Within PBEsol with spin–orbit coupling, tetragonal Pd5SnP (P4/mmm, #123) is found to have a relative increase in electrical resistivity with temperature at 300 K of 0.36 % per K, an electrical resistivity at 77 K of 3.5 μΩ-cm, a ρ_wire (8 nm, 300 K, best of three axes) of 34 μΩ-cm, a 300 K current-weighted mean free path of conduction electrons of 9.1 nm, a Drude relaxation time at 300 K of 13 fs and a κ_e (Wiedemann–Franz, 300 K) of 38 W/mK.